DFT results

Crystal & Symmetry & System & Theory & Remark & Result \\
\hline
Ir2InAl & P4/mmm & - & r2SCAN meta-GGA & - & L* (CIELAB colour) 72; CIELAB a* (+ red, − green) 3; CIE 1976 b* coordinate 5; C*$_{ab}$ 6 \\
La3AlS6 & Cmc21 & - & r2SCAN and r2SCAN+rVV10 & - & ion-clamped dielectric constant 5.54; ionic contribution to the dielectric constant 7.24; index of refraction (n) 2.35; birefringence Δn 0.048; below-gap reflectance 0.163; clamped-ion polarisability 37.2 Å³ per formula unit \\
Cr$_{2}$BeO$_{4}$ & Fd$\bar{3}$m, No. 227 & temperature: 300 & r2SCAN+U & - & Γ$_{4ph}$/Γ$_{total}$ of heat-carrying phonons at 300 K (r2SCAN+U, BTE) 3.9 %; MFP above which phonons contribute half of κ$_{L}$ at 300 K from the Boltzmann transport equation with r²SCAN+U 107.1 nm \\
Sn$_{2}$Al$_{6}$Mn & P$\bar{6}$2m, No. 189 & - & PBEsol+DMFT & - & highest long-lived on-site d-electron moment in the paramagnetic (PM) phase 0.571 μ_B; largest instantaneous d-shell moment m$_{inst}$ 1.907 μ_B; effective mass enhancement 1.711 \\
B-Ta$_{2}$O$_{5}$ & - & $\mathrm{Au_{i}}$ defect, at the allowed chemical potentials that minimize its formation energy & r2SCAN with HSE06 band edges & further charges may be stable & defect formation energy with E$_{F}$ halfway between the VBM and CBM 3.01 eV \\
C₃H₇CdNO₆ & No. 33 & - & r2SCAN+rVV10 shifted to the HSE06 gap & - & refractive index at 589 nm for light polarized along a 1.60; n$_{b}$(589 nm) 1.60; refractive index for 589 nm light polarised parallel to the c-axis 1.61 \\
In$_{31}$WP$_{32}$ & P$\bar{4}$3m, No. 215 & - & r2SCAN+rVV10 & - & formation enthalpy -0.31 eV/atom \\
Nb3Au2N & P4132 & - & r2SCAN meta-GGA & - & bulk modulus 230 GPa \\